Calculated properties

## TaMo<sub>5</sub> in C2/m
r²SCAN results
ΔH<sub>f</sub>: -0.09 eV/atom

## bcc metallic lead
r²SCAN results
ΔH<sub>f</sub>: 0.04 eV/atom

## CuHSe in P-1
r2SCAN+D3(BJ)+SOC results
remark: doubtful: it includes the strain energy of another functional's geometry
ΔH<sub>f</sub>: -0.03 eV/atom

## CaAsF<sub>5</sub> in P2<sub>1</sub>/c
r²SCAN results
ΔH<sub>f</sub>: -3.02 eV/atom